Calculated properties

BaCuZnGa2 (space group I-4m2)
functional: DFT-r2SCAN
conventional cell volume: 212.5 Å³
number of formula units Z: 2

PtPdFe3 (space group I4mm)
functional: EAM (force field)
conventional cell volume: 124.1 Å³
number of formula units Z: 2